Calculated properties

[PBE] CsI (space group I4/mmm): unit-cell volume (36 atoms) = 3378 Å³, volume per atom = 93.84 Å³
[PBEsol] Ba3Bi2 (space group R-3c, No. 167): volume of the conventional unit cell (hexagonal axes) = 1559 Å³, number of formula units Z = 6
[r2SCAN+U] Mn2AlO2F3 (space group Pnma, No. 62): unit cell volume (Z = 8) = 748.8 Å³, volume per atom = 11.70 Å³
[PBE] SrAuSi (space group P-6m2, No. 187): unit cell volume (Z = 1) = 74.73 Å³
[r2SCAN+rVV10] LiTi2Te4 (space group P-3m1, No. 164): conventional cell volume (Z = 1) = 176.1 Å³
[LDA] Rh2PdAl (space group I4/mmm, No. 139): unit cell volume = 108.3 Å³, number of formula units Z = 2
[r2SCAN] Ca3IrO5 (space group P4/mmm, No. 123): unit cell volume (9 atoms) = 123.2 Å³
[MACE-MPA-0 (machine-learned potential)] InFeIr2 (space group Pm-3m): conventional cell volume = 249.0 Å³, number of formula units Z = 4